First-principles data

r2SCAN predicts that LiHg2TlSe2S2 (C2) has an average distance between S and its 4 nearest neighbours of 2.534 angstrom and an average distance between Se and its 4 nearest neighbours of 2.643 angstrom.